When ordered PdI₀.₅Cl₁.₅ in #1 (temperature: 300, bands: hse06, carriers: holes, doping: 19) is calculated with phonons at Γ and the response to a field (r2SCAN+rVV10), the zero-frequency dielectric constant ε(0) given to AMSET is 7.5 and the effective polar phonon frequency in energy units is 23 meV. We ran phonons at Γ and the response to a field (r2SCAN+rVV10) on molybdenum sulfide selenide in #186 (temperature: 300, bands: hse06, carriers: holes, doping: 19) and found that its zero-frequency dielectric constant ε(0) given to AMSET is 12.6 and its effective polar phonon frequency in energy units is 34 meV. When tetragonal bismuth oxybromide (temperature: 300, carriers: electrons, doping: 19) is calculated with phonons at Γ and the response to a field (r2SCAN+rVV10), the zero-frequency dielectric constant ε(0) given to AMSET is 44.1 and the effective polar phonon frequency in energy units is 31 meV. We ran phonons at Γ and the response to a field (r2SCAN) on defect chalcopyrite zinc thiogallate in #82 (temperature: 300, bands: hse06, carriers: holes, doping: 19) and found that its zero-frequency dielectric constant ε(0) given to AMSET is 8.6 and its effective polar phonon frequency in energy units is 39 meV.